| formula | space group | system | theory | lattice thermal conductivity in its best direction at 300 K by the Boltzmann equation in PBEsol [W/(m K)] | mean lattice thermal conductivity with one isotope of each element at 300 K by the Boltzmann equation in PBEsol [W/(m K)] | share of the heat-carrying phonons' scattering that is by four-phonon collisions at 300 K by the Boltzmann equation in PBEsol [%] | free path beyond which half of the heat is carried at 300 K by the Boltzmann equation in PBEsol [nm] | lattice thermal conductivity along a at 300 K by the Boltzmann equation in PBEsol [W/(m K)] | lattice thermal conductivity along b at 300 K by the Boltzmann equation in PBEsol [W/(m K)] |
|---|---|---|---|---|---|---|---|---|---|
| monoclinic CaGa4O7 | C2/c | temperature: 300 | PBEsol | 7.54 | 5.66 | 11.5 | 26.7 | 4.83 | 4.58 |